Simulation summary

Crystal & Symmetry & Method & Result \\
\hline
InCoGd$_{4}$ & F$\bar{4}$3m, cubic & PBE+U & unit cell volume 2573 Å³; number of atoms in the cell 96 \\
CdHgI4 & P-4m2 & DFT (LDA) & unit cell volume 212.5 Å³; number of formula units Z 1 \\
AuPdTe$_{3}$ & P2$_{1}$/m, monoclinic & r²SCAN+rVV10 & volume of the unit cell (Z = 2) 261.1 Å³; volume per atom 26.11 Å³ \\
In$_{2}$ZnBaGe & Imm2, orthorhombic & DFT-r2SCAN & cell volume V 261.3 Å³; number of formula units Z 2 \\